Calculated properties

GeLi2PbS4 (I-42m); r²SCAN+rVV10; magnetic moment per atom: 0.00 μ_B/atom
Cu2Pd3Te4 (Cm); r²SCAN+rVV10; magnetic moment per atom: 0.00 μ_B/atom
Cr2Si (I4/mmm); r2SCAN; magnetic moment per atom: 0.00 μ_B/atom
MnCu2Zn6 (C2/m); r2SCAN; magnetic moment per atom: 0.00 μ_B/atom
Ir2Mn (Cmmm); PBEsol+SOC; magnetic moment per atom: 0.81 μ_B/atom
Cu2VGe (P4/mmm); r2SCAN; magnetic moment per atom: 0.00 μ_B/atom
Na3MnOS3 (Cmc21); r2SCAN; magnetic moment per atom: 0.25 μ_B/atom
Cu3Sn (Pmmn); optB88-vdW; magnetic moment per atom: 0.00 μ_B/atom
B4CN4 (P3m1); r²SCAN+rVV10; magnetic moment per atom: 0.00 μ_B/atom
CoO4PdRb2 (Amm2); r²SCAN+U; magnetic moment per atom: 0.00 μ_B/atom
CrZn12 (Im-3); BLYP (remark: not the ground state); magnetic moment per atom: 0.21 μ_B/atom
Al4Mn3Pd (Pmmm); r2SCAN; magnetic moment per atom: 0.00 μ_B/atom